Computed values

tetragonal As2 Ca1 Mg1 Na2 in P-4m2
functional: PET-OMat-S (machine-learned potential)
cell volume (Z = 1): 159.8 Å³

triclinic F3 N1 in P-1
functional: r2SCAN+rVV10
cell volume: 101.6 Å³
number of formula units Z: 2
volume per atom: 12.70 Å³